TmScO2Te [P21/m, monoclinic]
functional: r2SCAN
energy of the next conduction band above the lowest one: 0.00 eV
hole effective mass: 0.51 m_e
valence band DOS mass: 1.5 m_e
valence band effective density of states Nv at 300 K: 4.6e+19 cm⁻³